Computed values

According to SevenNet-0 (machine-learned potential), MoMg$_3$N$_4$ (Pmn2$_1$, no. 31) has a volume of the unit cell of 210.2 Å³ and a number of formula units Z of 2. According to PET-MAD-S 1.6+D3(BJ) (machine-learned potential), AgCu$_3$Br$_4$ (P$\bar{4}$3m, no. 215) has a volume of the unit cell of 190.2 Å³, a number of atoms in the cell of 8 and a volume per atom of 23.78 Å³. At the DFT (PBE) level, USc$_2$O$_6$ (P4$_2$/mnm, no. 136) shows a volume of the unit cell (18 atoms) of 236.3 Å³ and a volume per atom of 13.13 Å³. At the PET-OMAD-S+D3(BJ) (machine-learned potential) level, In2SeS (P3m1) shows a volume of the unit cell of 207.0 Å³ and a number of formula units Z of 2. According to DFT (r2SCAN), NiLaAs$_2$ (Cmcm, no. 63) has a volume of the unit cell of 315.7 Å³ and a number of atoms in the cell of 16. According to DFT (PBEsol), Hg$_2$MgS$_3$ (Imm2, no. 44) (remark: doubtful: it relaxed to a cell whose proportions differ from the given one's by over 8%) has a volume of the unit cell of 292.0 Å³, a number of atoms in the cell of 12 and a volume per atom of 24.33 Å³. According to DFT (r2SCAN), HfZr4N6 (Cmcm) has a volume of the unit cell of 536.4 Å³, a number of formula units Z of 4 and a volume per atom of 12.19 Å³. According to PET-OMat-S (machine-learned potential), RuNiAl2 (Cmmm) has a volume of the unit cell (16 atoms) of 204.8 Å³ and a volume per atom of 12.80 Å³. At the rVV10 level, CdCa$_2$I$_6$ (C2/m, no. 12) shows a volume of the unit cell (18 atoms) of 700.2 Å³ and a volume per atom of 38.90 Å³. At the PET-OMAD-S (machine-learned potential) level, Ga$_2$NP (P$\bar{4}$m2, no. 115) shows a volume of the unit cell (4 atoms) of 61.40 Å³. At the hybrid DFT (HSE06) level, TaScSr$_2$O$_6$ (P2$_1$/c, no. 14) shows a volume of the unit cell (20 atoms) of 261.0 Å³. At the WC level, In$_3$ScO$_6$ (R3, no. 146) shows a volume of the unit cell (hexagonal axes, 30 atoms) of 380.0 Å³. According to DFT (r2SCAN), GaPd$_4$Ba$_4$ (P4$_2$/n, no. 86) has a volume of the unit cell of 534.8 Å³ and a number of formula units Z of 2. At the r2SCAN+rVV10 level, TiAl$_2$S$_4$ (Pnma, no. 62) shows a volume of the unit cell (28 atoms) of 526.1 Å³. At the HSE06+D3 level, boron monoselenide (Fmm2, no. 42) shows a volume of the unit cell of 265.2 Å³ and a number of formula units Z of 8. At the optB88-vdW level, In$_3$AlN$_4$ (P$\bar{4}$3m, no. 215) shows a volume of the unit cell of 118.1 Å³ and a number of atoms in the cell of 8. According to PW91, NaTl-type lithium aluminide has a volume of the unit cell (16 atoms) of 258.6 Å³. At the MS-B86bl level, ZnAg$_2$GeS$_4$ (I$\bar{4}$2m, no. 121) shows a volume of the unit cell of 350.4 Å³ and a number of atoms in the cell of 16. According to r2SCAN+D4, Ti2OTe2 (I4/mmm) has a volume of the unit cell (10 atoms) of 226.8 Å³. According to SCAN, Si$_4$GeC$_3$ (P$\bar{4}$3m, no. 215) has a volume of the unit cell (Z = 1) of 100.8 Å³ and a volume per atom of 12.60 Å³. According to DFT (r2SCAN), Ni$_2$TeO$_6$ (P312, no. 149) has a volume of the unit cell (Z = 1) of 108.4 Å³. At the DFT (PBEsol) level, MoCrCN (P3m1, no. 156) shows a volume of the unit cell (Z = 1) of 36.19 Å³ and a volume per atom of 9.046 Å³. According to DFT (r2SCAN), cesium metaphosphate (Pnma, no. 62) has a volume of the unit cell (20 atoms) of 396.4 Å³. At the vdW-DF-C09 level, kesterite Cu2CdGeS4 (I-4) shows a volume of the unit cell of 315.7 Å³ and a number of atoms in the cell of 16.